Simulation summary

Crystal; Space group; Theory; Remark; Result
tetragonal Th₂Pd₂In; P4/mbm; r2SCAN meta-GGA; -; magnetic moment 0.00 μB per formula unit
rhombohedral NiAlF₆; R-3; r2SCAN meta-GGA; other calculations of this phase find no net moment; magnetic moment 3.00 μB per formula unit
rhombohedral Y₂ZnAl₃; R-3m; r2SCAN meta-GGA; -; magnetic moment 0.00 μB per formula unit
cubic TaVMoCu; F-43m; r2SCAN meta-GGA; another spin order may be lower; total magnetic moment per formula unit 1.03 μB
monoclinic silver diphosphide; P2₁/c; HSE06 hybrid DFT; -; total spin moment 0.00 μB per formula unit
Ba2NbN3; C2/c; r2SCAN+rVV10; -; magnetic moment per formula unit 0.00 μB
Ag4Co; Ibam; r2SCAN meta-GGA; another spin order may be lower; magnetic moment per formula unit 1.84 μB
tetragonal AgCuAl₂Se₄; I-42m; r2SCAN meta-GGA; -; total spin moment 0.00 μB/formula unit
tetragonal TiNb₂Mn₃; P4/mmm; LDA+SOC; -; magnetic moment 0.03 μB per formula unit
HfNb2B4; Immm; r2SCAN meta-GGA; -; total magnetic moment 0.00 μB per formula unit
hexagonal Sc₂BiTe; P-6m2; r2SCAN meta-GGA; -; net magnetic moment 0.00 μB per formula unit
NiMn2S4; C2/m; WC; not the ground state; magnetic moment per formula unit 2.22 μB
orthorhombic Mn₃Co₃Ge₂; Amm2; DFT (PBE); "doubtful; another spin order may be lower"; total magnetic moment 8.40 μB per formula unit
tetragonal CoFePdNi₅; P4/mmm; PW91; another spin order may be lower; total spin moment 8.25 μB per formula unit
LaEuSi4; I-4m2; r2SCAN meta-GGA; -; net magnetic moment 6.92 μB per formula unit
orthorhombic PbMn₂SeTe₂; Imm2; r2SCAN meta-GGA; another spin order may be lower; net moment 10.00 μB/formula unit
orthorhombic Co₃Ni₂Cu₃Al₈; Pmm2; DFT-LDA; doubtful: the smearing may have much effect on the result; net moment 0.00 μB per formula unit
Mg2Ti3Pd19Au4; C2/m; r2SCAN meta-GGA; -; magnetic moment 0.00 μB/formula unit
LaRh3B2; P6/mmm; DFT (PBE); -; total spin moment 0.00 μB per formula unit
tetragonal AgIrCo₂; P4/mmm; DFT (PBEsol); another spin order may be lower; net moment 4.51 μB per formula unit
hexagonal EuPtSi; P-6m2; DFT (PBE); -; total magnetic moment 0.00 μB per formula unit
tetragonal indium monoxide; I4/mmm; HSE06 hybrid DFT; -; net magnetic moment per formula unit 0.00 μB
orthorhombic MnFe₂PtNi₄; Amm2; r2SCAN meta-GGA; another spin order may be lower; magnetic moment per formula unit 13.32 μB
Zn15PdO16; Cm; r2SCANh; the magnetic order is undecided; total spin moment 2.00 μB per formula unit